## Y2NiSi3 in No. 191
r²SCAN results
B0: 112 GPa

## B2 ScCu
PET-OMAD-S (machine-learned potential) results
B0: 90 GPa